First-principles data

emplectite BiCuS2 was studied in r2SCAN+rVV10, where its energy above hull equals 0.0 meV/atom, its cohesive energy equals 3.58 eV/atom, its density equals 6.48 g/cm³ and its formation energy with spin-orbit coupling equals -0.313 eV/atom. Measurements on it find a density of 6.38 g/cm³ (emplectite) and a formation enthalpy of -138.2 kJ/mol, or -0.3581 eV/atom (298 K, EMF). Mg3TiRh4 (space group R-3m, No. 166) was studied in r2SCAN, where its interband ε2 (3 eV) equals 16 and its interband ε2 (5 eV) equals 7.4. Within HISS, the (11-20) surface of Ca2Mg2Cu (space group R-3m) (5.2 Å film) is found to have a work function of 3.02 eV. Within r2SCAN, Ba2AgTeO6 (space group I4/m, No. 87) is found to have a density of 6.82 g/cm³, an energy above competing phases of -7 meV/atom and a cohesive energy of 4.51 eV/atom. Within HISS, PuAl3 (space group R-3m) (+3.6% uniaxial strain along [11-20]) (remark: not the ground state) is found to have a density of states within about 0.4 eV of the Fermi level of 0.281 states/eV per atom, a spin polarisation near the Fermi level of -9.50 % and a largest spin moment on one atom of 4.766 μB. Ba4Bi2O (space group I4mm, No. 107) was studied in r2SCAN+SOC (remark: The undoped crystal's own electrons and holes change the coefficient by 10 μV/K or more up to 10¹⁸ per cm³ at 600 K and up to 10¹⁹ at 900 K, and the second set's often at heavier doping and lower temperature too. Those values hang on the gap, and on giving electrons and holes the same relaxation time. r2SCAN usually makes a gap too narrow. HSE06 gives these bands a gap of 0.49 eV), where its undoped Seebeck coefficient (a, 300 K) equals 100 μV/K, its undoped Seebeck coefficient (a, 600 K) equals 69 μV/K, its undoped Seebeck coefficient (a, 900 K) equals 49 μV/K, its undoped Seebeck coefficient (c, 300 K) equals -330 μV/K, its undoped Seebeck coefficient (c, 600 K) equals -284 μV/K and its undoped Seebeck coefficient (c, 900 K) equals -248 μV/K. Within r2SCAN, lithium oxide (Li2O) (space group P4_2/mnm, No. 136) is found to have a vibrational free energy (50 K) of 80 meV/atom, a vibrational free energy (100 K) of 79 meV/atom, a vibrational free energy (200 K) of 75 meV/atom, a vibrational free energy (298 K) of 64 meV/atom, a vibrational free energy (600 K) of -2 meV/atom and a vibrational free energy (1000 K) of -144 meV/atom. Cr2Rh3 (space group I4/mmm, No. 139) was studied in r2SCAN, where its wavelength (dip in reflectance) equals 460 nm and its reflectance (dip in reflectance) equals 61 %. 1L-WSe2/1L-WSTe was studied in r2SCAN+rVV10, where its binding energy equals 18.1 meV/Å², its spacing equals 3.75 Å and its interface dipole equals 0.0810 eV. Within r2SCAN+rVV10, cubic Rb2PbCl6(111) on cubic Mg2Si(111) is found to have a work of separation of 1.61 J/m², a shortest distance across of 2.31 Å and an interface dipole of 2.15 eV. Within r2SCAN and r2SCAN+rVV10, Ba2BiInSe5 (space group Cmc2_1, No. 36) is found to have a static dielectric constant of 22.5. Within r2SCAN, MgHf4GaC2 (space group P-6m2, No. 187) is found to have an absorption of a small sphere in water (400 to 700 nm) of 19 μm²/μm³ and an absorption of a small sphere in water (700 to 1350 nm) of 5.9 μm²/μm³. RuAu3 (space group P-6m2, No. 187) was studied in PBEsol, where its bulk modulus equals 196 GPa. a Nb(110) contact to monolayer α-In2Se3 (tetrahedral In down) was studied in r2SCAN+rVV10 (remark: the sheet didn't stay whole), where its unrelaxed work of separation equals 5.12 J/m², its spacing equals 1.95 Å, its work function of the contact equals 4.70 eV and its change of vacuum level on adding the sheet equals 0.395 eV. Within r2SCAN, ScMnPdPt (space group Pmmm, No. 47) is found to have a resistivity times mean free path along worst axis of 21.6 ×10⁻¹⁶ Ω m². Within SCAN+rVV10, Sc2N(001) surface (space group I4_1/amd, No. 141) (film 9.5 angstroms in thickness) is found to have a work function of 2.90 eV. Within r2SCAN+rVV10, face-centered cubic Al(100) on tetragonal MoB(001), lattice match 2 is found to have a work of separation of 3.29 J/m², a shortest distance across of 2.10 Å and a contact potential of -0.374 eV. Within HSE06+SOC, Ge/Zn0.4375Cd0.5625S on Ge(110) (remark: this method failed a lab check: barrier for electrons) is found to have an electron barrier from the first layer into the second of -0.266 eV. NbPdZn (space group Cmcm) was studied in r2SCAN, where its quadrupole coupling size (Pd) equals 71.0 MHz, its highest NQR line (Pd) equals 20.6 MHz, its field gradient Vzz (Zn) equals -0.98 ×10²¹ V/m², its field gradient's asymmetry (Zn) equals 0.86, its quadrupole coupling size (Zn) equals 2.88 MHz and its highest NQR line (Zn) equals 0.778 MHz. Within r2SCAN+rVV10, a Fe atom occupying a Rh lattice site (Fe(Rh)) in ScRhCu2 (space group P4/mmm, No. 123) (substitution level 1/8) is found to have a density of states within about 0.4 eV of the Fermi level of 0.218 states/eV per atom. C11H9CuN2O6P (space group P-1, No. 2) was studied in r2SCAN+rVV10, where its bulk modulus equals 18 GPa. Sr5P8 (space group C2/m, No. 12) was studied in r2SCAN+rVV10, where its rms displacement along one axis at 298 K (Sr) equals 0.104 Å and its rms displacement along one axis at 298 K (P) equals 0.089 Å. Within HSE06, the (110) surface of Cu2ZnSnS4 (space group I-42m) (ending in Cu2S2 over ZnSnS2, from the bulk band edges) is found to have a surface ionization energy of 6.31 eV. Experiment gives Cu2ZnSnS4 (I-4) a surface ionisation energy of 5.28 eV (single crystal, XPS). Within rVV10, TaSn2S2Se4 (space group P3m1) is found to have a volume of 24.6 Å³/atom. Ca8GeSb (space group P4mm, No. 99) was studied in vdW-DF-cx, where its formation energy equals -0.41 eV/atom. Rh2Cu3 (space group R-3m, No. 166) was studied in PBEsol, where its volume equals 13.2 Å³/atom. FeSi-type manganese monosilicide was studied in r2SCAN, where its net magnetic moment equals 1.01 μB/atom. Measurements on it find a saturation moment per atom of 0.2 μB (magnetization measurement). ScSn (space group Cmcm, No. 63) (wavelength: 633, thickness: 10) was studied in r2SCAN, where its yellowness b* equals -4, its chroma C* equals 6, its share of sunlight that a flat surface absorbs equals 51 %, its transmittance of daylight through a film 10 nm thick equals 33 %, its width of the hyperbolic range of photon energy equals 0.00 eV and its contrast of the reflectance between polarisations at 633 nm equals 7 points. An Al atom occupying a Hf lattice site adjacent to an Y atom occupying a Zr lattice site (Al(Hf)–Y(Zr)) in HZO (HfZrO4) (space group Pc, No. 7) (modeled as an ordered alloy) was studied in PBE0 (remark: the host may rearrange around Al_Hf–Y_Zr(0)), where its binding energy (positive if they attract) (Al_Hf(0) + Y_Zr(0) → Al_Hf–Y_Zr(0)) equals 1.33 eV. Within r2SCAN, Co4Ga3Sn (space group R-3m, No. 166) is found to have a density of 9.29 g/cm³, an energy above competing phases of 96 meV/atom, a cohesive energy of 3.88 eV/atom and a states at Fermi level of 0.28 per eV per atom. Holes in LaCuS2 (space group P21/c) was studied in r2SCAN+SOC, where its highest power factor over relaxation time (300 K) equals 4.9 ×10¹⁰ W/(m K² s), its highest power factor over relaxation time (600 K) equals 15 ×10¹⁰ W/(m K² s) and its highest power factor over relaxation time (900 K) equals 23 ×10¹⁰ W/(m K² s). RbYbS2(10-11) surface (space group R-3m, No. 166) (top layer a half-occupied layer of S, then a half-occupied layer of Yb, a half-occupied layer of S and Rb) was studied in r2SCAN+rVV10, where its work function equals 5.20 eV.